r2SCAN with HSE06 band edges predicts that Mo replacing Ta in B-Ta<sub>2</sub>O<sub>5</sub> (C2/c, no. 15) has a free-to-bound emission linewidth at 300 K (hole capture in charge state 0) of 0.68 eV.
r2SCAN+rVV10 with HSE06 band edges gives a Cd monovacancy in MgCdTe<sub>2</sub> (R3m, no. 160) (remark: further charges may be stable) a FWHM at 300 K of the luminescence from electron capture by a centre of charge -1 of 0.33 eV.
r2SCAN with HSE06 band edges gives the As self-interstitial in chalcopyrite MgSiAs<sub>2</sub> a free-to-bound emission linewidth at 300 K (hole capture in charge state -1) of 0.28 eV.
r2SCAN with HSE06 band edges gives N on O's site in Sr2ZrO4 (Pbam) (site 4g at 0.21 0.05 0) (remark: further charges may be stable) a FWHM at 300 K of the luminescence from electron capture by a centre of charge 0 of 0.70 eV.